DFT results

With r2SCAN, we obtain for ScNi6P4 [P-6m2] a DOS at EF of 0.38 per eV per atom.

With r2SCAN, we obtain for the Y-Sc-Zn compound YSc5Zn4 [P4/mmm] a DOS at EF of 0.90 per eV per atom.

Calculations on the Mg-Mn-Pd-Au compound MgMnPdAu [F-43m] with r2SCAN yield a DOS at EF of 0.28 per eV per atom.

Calculations on the Zr-Ti-Ni compound ZrTi3Ni12 [P4/mmm] with r2SCAN yield a DOS at EF of 0.19 per eV per atom.

Calculations on the Nb-Rh-Zn compound NbRhZn [P-62m] with r2SCAN yield a DOS at EF of 0.82 per eV per atom.

With r2SCAN, we obtain for the Sr-Pd-Au compound Sr3Pd8Au [R-3m] a DOS at EF of 0.57 per eV per atom.

With r2SCAN, we obtain for the La-Sc-Ga compound LaSc2Ga6 [P6/mmm] a DOS at EF of 0.42 per eV per atom.

Calculations on the cerium zinc germanide CeZnGe [P6_3/mmc] with r2SCAN yield a DOS at EF of 0.28 per eV per atom.